an optimally tuned hybrid (PBE-based, with a spin-orbit correction) run on La2SeS2 (P-3m1) finished: excess of the minimum direct energy gap over Eg as predicted by the optimally tuned hybrid = 0.19 eV